Simulation summary

According to HSE06 + SOC, p-type carriers in tetragonal KLiTe in P4/nmm, no. 129 has a maximum S²σ/τ at 300 K of 6.1 ×10¹⁰ W/(m K² s), a maximum S²σ/τ at 600 K of 13 ×10¹⁰ W/(m K² s) and a maximum S²σ/τ at 900 K of 25 ×10¹⁰ W/(m K² s).